Calculated properties

We ran r2SCAN+rVV10 on orthorhombic Ba3 Sb4 Tl4 (space group Immm) and found that its mean interband ε2 from 800 to 2500 nm is 18.
We ran MACE-MPA-0 (machine-learned potential) on Zr2FeRh (space group Fm-3m) and found that its lowest optical phonon at the zone centre (negative if imaginary) is 114.4 cm⁻¹.